Simulation summary

We ran r2SCAN meta-GGA on AuSr2 (space group #58) and found that its lattice constant a is 7.252 Å, its lattice constant b is 7.589 Å, its lattice constant c is 4.530 Å, its density is 4.958 g/cm³ and its mean distance to the nearest neighbour is 3.124 Å.